With r²SCAN, we obtain for HfNb3Cr8 (space group P3m1) a field gradient Vzz (Hf) of 1.94 ×10²¹ V/m², a field gradient's asymmetry (Hf) of 0.00, a quadrupole coupling size (Hf) of 158 MHz and a highest NQR line (Hf) of 33.9 MHz.

Calculations on MnBa4Sb3O12 (space group Im-3m, #229) with r2SCAN+U yield an elastic constant (C11) of 237 GPa, an elastic constant (C12) of 88.4 GPa and an elastic constant (C44) of 87.0 GPa.

Calculations on a-SiO2 covered by La3Ba with r2SCAN with HSE06 band edges (remark: a learned potential made the glass; doubtful) yield a hole barrier of 6.27 eV.

Calculations on GaCd2AgSe4 (space group Cm, #8) with r2SCAN+rVV10 yield a bulk over shear modulus of 3.62, a longitudinal sound speed of 3.53 km/s, a transverse sound speed of 1.59 km/s, a mean sound speed of 1.79 km/s, a Debye temperature of 179 K and a minimum lattice thermal conductivity of 0.42 W/(m K).

With r2SCAN+rVV10, we obtain for La2Ge3Te5Se5 (space group Pmn2_1, #31) a density of 6.02 g/cm³, an energy above competing phases of 56 meV/atom, a cohesive energy of 3.92 eV/atom and a states at Fermi level of 0.15 per eV per atom.

With r²SCAN, we obtain for IrCoScSi2 (space group I-4m2, #119) (remark: metallic, and in good metals electrons carry most of the heat) a bulk over shear modulus of 1.87, a longitudinal sound speed of 6.26 km/s, a transverse sound speed of 3.50 km/s, a mean sound speed of 3.89 km/s, a Debye temperature of 474 K and a minimum lattice thermal conductivity of 1.2 W/(m K).

Calculations on Fe2Tl3Se4 (space group C2/m, #12) with r2SCAN+rVV10 yield an energy of formation of -0.43 eV/atom.

Calculations on In4RhNiSr2 (space group Amm2, #38) with r²SCAN yield a bulk modulus of 53 GPa.

Calculations on Ga2BiS4 (space group P4/nnc, #126) (T/K = 600) with r²SCAN yield a frequency below which heat is carried in 100 nm grains (50%) of 46 cm-1 and a frequency below which heat is carried in 100 nm grains (90%) of 122 cm-1.

Calculations on CoHfGe (space group Pnma, #62) with HSE yield a density of states within about 0.4 eV of the Fermi level of 0.493 states/eV per atom.

Calculations on V5Sr3O12 (space group Ia-3d, #230) with r²SCAN yield an energy of formation of -2.91 eV/atom.

Calculations on RhCoCaSi2 (space group I-4m2, #119) with r²SCAN yield a quadrupole coupling size (Co) of 29.3 MHz, a highest NQR line (Co) of 6.27 MHz, a field gradient Vzz (Rh) of 0.12 ×10²¹ V/m², a field gradient's asymmetry (Rh) of 0.00, a field gradient Vzz (Si) of 1.75 ×10²¹ V/m² and a field gradient's asymmetry (Si) of 0.25.